La<sub>2</sub>RuGaO<sub>6</sub> in No. 123 was studied in DFT-PBEsol, where its unit-cell volume equals 118.3 Å³, its number of atoms in the cell equals 10 and its volume per atom equals 11.83 Å³. Within HSE12, SrCuP in No. 187 is found to have a unit-cell volume (3 atoms) of 62.91 Å³ and a volume per atom of 20.97 Å³. BaSrYBiO6 in P42/n was studied in DFT (r2SCAN), where its unit-cell volume (40 atoms) equals 615.6 Å³. PdPtSi<sub>2</sub> in No. 99 was studied in DFT (r2SCAN), where its unit-cell volume (4 atoms) equals 57.57 Å³. Pd<sub>4</sub>InGa<sub>5</sub> in No. 8 was studied in SevenNet-l3i5 (machine-learned potential), where its unit-cell volume equals 351.3 Å³ and its number of atoms in the cell equals 20. Within GFN1-xTB (tight binding), GaAl<sub>2</sub>PAs<sub>2</sub> in No. 44 is found to have a unit-cell volume (Z = 2) of 264.7 Å³. strontium gallium tantalate (Sr<sub>2</sub>GaTaO<sub>6</sub>) in No. 148 was studied in hybrid DFT (HSE06), where its unit-cell volume (hexagonal axes, Z = 3) equals 367.2 Å³. Within hybrid DFT (HSE06), Rh2ZnGe in P4/mmm is found to have a unit-cell volume (Z = 1) of 54.17 Å³. Within r2SCAN+U, CoVF<sub>8</sub> in No. 15 is found to have a unit-cell volume (Z = 8) of 1182 Å³. Bi4OSe4Te in Cm was studied in PBE+D3(BJ), where its unit-cell volume equals 564.5 Å³, its number of atoms in the cell equals 20 and its volume per atom equals 28.22 Å³. Within DFT (r2SCAN), CaTa3NbO11 in P6322 is found to have a unit-cell volume of 412.5 Å³ and a number of atoms in the cell of 32. CrTiN<sub>2</sub> in No. 123 was studied in DFT-PBE, where its unit-cell volume equals 37.07 Å³ and its number of formula units Z equals 1.